Ga5AlSb6 (Cm, monoclinic)
functional: DFT-PBE
conventional cell volume (24 atoms): 721.6 Å³

KNH2 (P21/m, monoclinic)
functional: SCAN
conventional cell volume (8 atoms): 102.9 Å³
volume per atom: 12.86 Å³

La3ZnIn2 (P-3m1, trigonal)
functional: PET-MAD-S 1.6 (machine-learned potential)
conventional cell volume: 351.5 Å³
number of atoms in the cell: 12
volume per atom: 29.29 Å³

ScVH4 (P63/mmc)
functional: DFT-r2SCAN
conventional cell volume (Z = 2): 93.60 Å³

Be2SnSiSb4 (I-4, tetragonal)
functional: DFT-PBEsol
conventional cell volume: 415.0 Å³
number of formula units Z: 2

Ba2CN2Cl2 (C2/m, monoclinic)
functional: DFT-r2SCAN
conventional cell volume: 349.0 Å³
number of atoms in the cell: 14

CuGaSeTe (I212121)
functional: PBE0+SOC
conventional cell volume (Z = 4): 397.2 Å³
volume per atom: 24.82 Å³

InB3N4 (Imm2, orthorhombic)
functional: r2SCAN+D3(BJ)
conventional cell volume: 181.6 Å³
number of formula units Z: 2

BaPdGe3 (I4mm, tetragonal)
functional: optB88-vdW
conventional cell volume: 227.1 Å³
number of atoms in the cell: 10

W2Ir9Pt (P4/mmm)
functional: DFT-r2SCAN
conventional cell volume (Z = 1): 174.0 Å³
volume per atom: 14.50 Å³

Au2P3 (C2/m)
functional: PET-OMat-S (machine-learned potential)
conventional cell volume (Z = 4): 387.3 Å³
volume per atom: 19.36 Å³

CuH (P63mc, hexagonal)
functional: DFT-r2SCAN
conventional cell volume: 31.48 Å³
number of formula units Z: 2

LiZn2InSe4 (I-42m)
functional: DFT-r2SCAN
conventional cell volume (16 atoms): 388.7 Å³

TiCoH5 (Imm2, orthorhombic)
functional: DFT-r2SCAN
conventional cell volume: 99.26 Å³
number of atoms in the cell: 14
volume per atom: 7.090 Å³

cubic perovskite BaZrO3
functional: CHGNet 0.3.0 (machine-learned potential)
conventional cell volume: 77.01 Å³
number of formula units Z: 1

Zn2SSe (P3m1, trigonal)
functional: DFT-PBEsol
conventional cell volume: 83.04 Å³
number of formula units Z: 1